crystal & symmetry & functional & result \\
\hline
trigonal K4MnMo4O15 & P-3 & r2SCAN+U & field gradient Vzz (Mn) 0.32 ×10²¹ V/m²; field gradient's asymmetry (Mn) 0.00; quadrupole coupling size (Mn) 2.57 MHz; highest NQR line (Mn) 0.770 MHz \\
K3Sc3SnS8 & R-3m & r²SCAN & mean phonon frequency (K) 122 cm-1; mean phonon frequency (Sc) 202 cm-1; mean phonon frequency (Sn) 129 cm-1; mean phonon frequency (S) 229 cm-1 \\